Calculated properties

r²SCAN gives Ca-Zr amorphous alloy (30 at.% Zr, balance Ca) (remark: a learned potential made the glass; the alloy has partly unmixed; this method failed its lab check) a thermal conductivity at 600 K of 12.5 W/m·K.

r²SCAN predicts that Zr0.63Al0.22Cu0.15 amorphous alloy (remark: a learned potential made the glass; this method failed its lab check) has a thermal conductivity at 100 K of 1.83 W/m·K, a thermal conductivity at 150 K of 2.59 W/m·K, a thermal conductivity at 200 K of 3.32 W/m·K, a thermal conductivity at 250 K of 4.03 W/m·K, a thermal conductivity at 400 K of 6.14 W/m·K and a thermal conductivity at 500 K of 7.58 W/m·K.

r²SCAN gives Ta0.62Si0.38 amorphous alloy (remark: a learned potential made the glass; this method failed its lab check) a thermal conductivity at 100 K of 1.61 W/m·K, a thermal conductivity at 150 K of 2.27 W/m·K, a thermal conductivity at 200 K of 2.90 W/m·K, a thermal conductivity at 250 K of 3.51 W/m·K, a thermal conductivity at 400 K of 5.39 W/m·K and a thermal conductivity at 500 K of 6.67 W/m·K.

r²SCAN gives Zr0.62Ni0.21Cu0.17 amorphous alloy (remark: a learned potential made the glass; this method failed its lab check) a thermal conductivity at 600 K of 9.83 W/m·K.

r²SCAN gives amorphous Ni51Ta24Zr14P11 (remark: a learned potential made the glass; this method failed its lab check) a thermal conductivity at 100 K of 1.69 W/m·K, a thermal conductivity at 150 K of 2.39 W/m·K, a thermal conductivity at 200 K of 3.06 W/m·K, a thermal conductivity at 250 K of 3.72 W/m·K, a thermal conductivity at 400 K of 5.71 W/m·K and a thermal conductivity at 500 K of 7.04 W/m·K.